| compound | symmetry | method | result |
|---|---|---|---|
| SrLaGa3O7 | Cmm2 | DFT-r2SCAN | mean phonon frequency (Sr) 127 cm-1; mean phonon frequency (La) 125 cm-1; mean phonon frequency (Ga) 256 cm-1; mean phonon frequency (O) 431 cm-1 |
| CH8BeF4LiNO | P21/c | r2SCAN+rVV10 | mean phonon frequency (F) 294 cm-1 |
| Sr2MnZrS5 | Cmc21 | DFT-r2SCAN | mean phonon frequency (Sr) 109 cm-1; mean phonon frequency (Mn) 163 cm-1; mean phonon frequency (Zr) 145 cm-1; mean phonon frequency (S) 226 cm-1 |
| Er2Si2O7 | C2/m | DFT-r2SCAN | mean phonon frequency (Er) 142 cm-1; mean phonon frequency (Si) 592 cm-1; mean phonon frequency (O) 495 cm-1 |
| CrP2S7 | C2 | r2SCAN+rVV10 | mean phonon frequency (Cr) 205 cm-1; mean phonon frequency (P) 370 cm-1; mean phonon frequency (S) 239 cm-1 |
| FeSn₂(CN)₆ | P-3 | r2SCAN+rVV10 | mean phonon frequency (Fe) 360 cm-1; mean phonon frequency (Sn) 110 cm-1; mean phonon frequency (C) 744 cm-1; mean phonon frequency (N) 552 cm-1 |
| AgPb2Br5 | C2/c | r2SCAN+rVV10 | mean phonon frequency (Ag) 65 cm-1; mean phonon frequency (Pb) 51 cm-1; mean phonon frequency (Br) 93 cm-1 |
| magnesium ruthenium iridium oxide MgRuIrO₆ | P-31c | DFT-r2SCAN | mean phonon frequency (Mg) 355 cm-1; mean phonon frequency (Ru) 237 cm-1; mean phonon frequency (Ir) 192 cm-1; mean phonon frequency (O) 456 cm-1 |
| rock-salt EuTe | Fm-3m | r2SCAN+rVV10 | mean phonon frequency (Eu) 84 cm-1; mean phonon frequency (Te) 97 cm-1 |